Rb6HgS4 in P6_3mc was studied in r²SCAN+rVV10, where its energy above hull (E_hull) equals 0.0 meV atom⁻¹, its atomisation energy per atom equals 2.79 eV atom⁻¹, its theoretical density equals 3.83 g cm⁻³ and its E_form (SOC) equals -1.158 eV atom⁻¹. As measured, it has a density of 3.8 g/cm³ (hexagonal).
a (010)-oriented Al4GaP3As2 surface in Cm (7.8 Å slab) was studied in DFT-HSE06, where its surface electron affinity equals 4.01 eV.